DFT results

When KSbP2S6 (P21) is calculated with r²SCAN+rVV10, the energy above the lowest-energy combination of other phases is 6 meV atom⁻¹. When Pb2HgPd5Mg2 (R3m) is calculated with r²SCAN, the energy above the lowest-energy combination of other phases is 56 meV atom⁻¹ and the total DOS at the Fermi energy is 0.40 per eV per atom. We ran r²SCAN on BaSnB2O6 (R-3) and found that its energy above the lowest-energy combination of other phases is -22 meV atom⁻¹. We ran r²SCAN on BeIr2PaB (I4mm) and found that its energy above the lowest-energy combination of other phases is 22 meV atom⁻¹ and its total DOS at the Fermi energy is 0.77 per eV per atom. When TlAsTe2 (R-3m) is calculated with r²SCAN+rVV10, the energy above the lowest-energy combination of other phases is 18 meV atom⁻¹. We ran r²SCAN+rVV10 on Be2MgCl6 (C2) and found that its energy above the lowest-energy combination of other phases is 65 meV atom⁻¹. When Ba2MgCl6 (P21/c) is calculated with r²SCAN+rVV10, the energy above the lowest-energy combination of other phases is 6 meV atom⁻¹. When CaBrCl (Pca21) is calculated with r²SCAN+rVV10, the energy above the lowest-energy combination of other phases is 30 meV atom⁻¹. When BiBa2Rb3I4 (P63/mmc) is calculated with r²SCAN, the energy above the lowest-energy combination of other phases is 25 meV atom⁻¹. We ran r²SCAN on CoThB4 (P4/mmm) and found that its energy above the lowest-energy combination of other phases is -28 meV atom⁻¹ and its total DOS at the Fermi energy is 0.31 per eV per atom. We ran r²SCAN on Ra2OSe (Pmmn) and found that its energy above the lowest-energy combination of other phases is 19 meV atom⁻¹. We ran HSE06+D3 on CdS (P3m1) and found that its energy above the lowest-energy combination of other phases is 62 meV atom⁻¹.